r2SCAN+SOC predicts that the scandium zirconium phosphide ScZr<sub>2</sub>P (space group Cmcm, orthorhombic) has a unit cell volume of 321.6 Å³ and a number of formula units Z of 4.
r2SCAN predicts that the Lu-Nb-Al compound LuNbAl<sub>4</sub> (space group F-43m, cubic) has a unit cell volume of 414.0 Å³ and a number of formula units Z of 4.
r2SCAN gives the Zr-V-Pt compound ZrVPt<sub>6</sub> (space group P4/mmm, tetragonal) a cell volume V (8 atoms) of 124.7 Å³.
LDA gives the nickel aluminum arsenide NiAlAs (space group F-43m, cubic) a cell volume of 171.4 Å³ and a number of atoms in the cell of 12.
PET-OMat-S+D3(BJ) (machine-learned potential) gives C8H4N2 (space group P21/c) a unit cell volume of 306.1 Å³ and a number of formula units Z of 2.
MACE-MPA-0 (machine-learned potential) predicts that the tin aluminum tantalum oxide Sn<sub>2</sub>AlTaO<sub>6</sub> (space group P4/mmm, tetragonal) has a cell volume of 124.4 Å³, a number of atoms in the cell of 10 and a volume per atom of 12.44 Å³.
r2SCAN predicts that the Ca-Ag-Ga compound CaAgGa<sub>2</sub> (space group Pnma, orthorhombic) has a conventional cell volume of 316.5 Å³ and a number of formula units Z of 4.
r2SCAN+rVV10 gives the cesium sodium platinum bromide CsNaPtBr<sub>6</sub> (space group P312, trigonal) a volume of the conventional unit cell of 335.4 Å³ and a number of atoms in the cell of 9.
r2SCAN gives the Y-Co compound YCo (space group Pnma, orthorhombic) a unit cell volume of 168.0 Å³ and a number of atoms in the cell of 8.
HSE06+D3 gives I<sub>2</sub>S<sub>2</sub>Ti (space group C2/m, monoclinic) a unit cell volume of 585.8 Å³, a number of atoms in the cell of 20 and a volume per atom of 29.29 Å³.
rSCAN predicts that Ge7C (space group P-43m) has a conventional cell volume of 158.2 Å³, a number of formula units Z of 1 and a volume per atom of 19.78 Å³.
r2SCAN+rVV10 predicts that GeO<sub>8</sub>Zr<sub>3</sub> (space group I-42m, tetragonal) has a cell volume of 262.1 Å³ and a number of formula units Z of 2.
r2SCAN gives the yttrium ruthenium boride YRu<sub>2</sub>B<sub>2</sub> (space group Fddd, orthorhombic) a cell volume (40 atoms) of 570.4 Å³ and a volume per atom of 14.26 Å³.
HSE06 gives the Zn-In-Ga compound ZnInGa<sub>3</sub> (space group Cm, monoclinic) a volume of the unit cell (10 atoms) of 200.3 Å³.
PET-MAD-S 1.6 (machine-learned potential) predicts that TiAs (space group P63/mmc) has a unit cell volume (Z = 4) of 138.4 Å³ and a volume per atom of 17.30 Å³.
r2SCAN gives the cesium gold antimonide Cs<sub>2</sub>AuSb (space group Cmcm, orthorhombic) a cell volume V (16 atoms) of 681.7 Å³.
PBEsol gives the magnesium tin oxide MgSnO<sub>2</sub> (space group I4mm, tetragonal) a cell volume (Z = 2) of 136.1 Å³ and a volume per atom of 17.01 Å³.
PBEsol predicts that the strontium rhodium arsenide SrRhAs (space group P2<sub>1</sub>3, cubic) has a unit cell volume of 273.4 Å³, a number of formula units Z of 4 and a volume per atom of 22.78 Å³.
MACE-MPA-0 (machine-learned potential) predicts that AgGaO2 (space group P3m1) has a conventional cell volume (Z = 1) of 55.41 Å³ and a volume per atom of 13.85 Å³.
HSE06 predicts that the Cd-Pd-Cu compound CdPd<sub>2</sub>Cu (space group Fm-3m, cubic) has a volume of the conventional unit cell (16 atoms) of 245.7 Å³ and a volume per atom of 15.35 Å³.
PBEsol predicts that RuCoRh (space group P3m1) has a unit cell volume (3 atoms) of 37.56 Å³.
r2SCAN predicts that BeCd<sub>4</sub>SSe<sub>4</sub> (space group I-4, tetragonal) has a conventional cell volume (20 atoms) of 507.9 Å³.
PBEsol predicts that Al<sub>2</sub>B<sub>3</sub>In<sub>3</sub>P<sub>8</sub> (space group P222, orthorhombic) has a conventional cell volume (16 atoms) of 292.6 Å³.
vdW-DF2 predicts that CuInSeS (space group P1) has a volume of the unit cell of 414.7 Å³ and a number of atoms in the cell of 16.
HSE06 gives B<sub>3</sub>GaN<sub>3</sub>P (space group R3m, rhombohedral) a cell volume V (hexagonal axes, 24 atoms) of 207.1 Å³.
PET-OMat-S (machine-learned potential) predicts that As<sub>2</sub>Cd<sub>2</sub>PbSb<sub>2</sub>Sn (space group P1, triclinic) has a unit cell volume (8 atoms) of 268.9 Å³ and a volume per atom of 33.61 Å³.
PBEsol gives the Ta-Co-Zn compound TaCo<sub>3</sub>Zn<sub>2</sub> (space group P4/mmm, tetragonal) a volume of the conventional unit cell of 73.24 Å³ and a number of formula units Z of 1.
r2SCAN gives Mg6V4As2O21 (space group C2/m) a volume of the conventional unit cell of 790.7 Å³, a number of atoms in the cell of 66 and a volume per atom of 11.98 Å³.
SCAN gives diamond-cubic germanium a conventional cell volume (8 atoms) of 183.7 Å³.
PBEsol gives the Fe-Sn compound Fe<sub>5</sub>Sn (space group P2/m, monoclinic) a unit-cell volume of 74.55 Å³ and a number of formula units Z of 1.
r2SCAN predicts that L10 PtZn has a volume of the conventional unit cell (Z = 1) of 28.30 Å³.
LDA predicts that the Ti-Nb-Cr compound TiNbCr<sub>4</sub> (space group F-43m, cubic) has a volume of the conventional unit cell of 308.8 Å³ and a number of atoms in the cell of 24.